Zn$_3$S$_2$Se (#8); DFT-PBE; cell volume (Z = 4): 511.4 Å³; volume per atom: 21.31 Å³
Pt8Cu3AgGa4 (Immm); DFT-PBEsol; cell volume: 449.5 Å³; number of formula units Z: 2
Ta4WRu (P4/mmm); PET-OMat-S (machine-learned potential); cell volume: 102.5 Å³; number of formula units Z: 1; volume per atom: 17.09 Å³
Hf$_2$CAs (#166); DFT-PBE; cell volume (hexagonal axes): 191.5 Å³; number of formula units Z: 3; volume per atom: 15.96 Å³
SrGa4O7 (C2/c); r2SCAN0; cell volume: 673.0 Å³; number of atoms in the cell: 48
zinc oxide (ZnO) (#156); DFT (r2SCAN); cell volume: 141.7 Å³; number of formula units Z: 6
LaIr$_2$Al$_2$B (#123); DFT (r2SCAN); cell volume (6 atoms): 101.1 Å³; volume per atom: 16.85 Å³
V$_7$Pt (#139); r2SCAN+SOC; cell volume: 213.1 Å³; number of atoms in the cell: 16
Rb2Mo3As3 (P-6m2); r2SCAN+rVV10; cell volume (16 atoms): 415.4 Å³; volume per atom: 25.96 Å³
Ba$_2$Sr$_3$Pd (#71); SevenNet-0 (machine-learned potential); cell volume: 616.5 Å³; number of atoms in the cell: 12; volume per atom: 51.38 Å³
Ba3Tb2P4S16 (Pbcn); r2SCANh; cell volume: 2539 Å³; number of atoms in the cell: 100
zinc cyanamide (ZnCN$_2$) (#160); DFT (r2SCAN); cell volume (hexagonal axes): 147.0 Å³; number of formula units Z: 3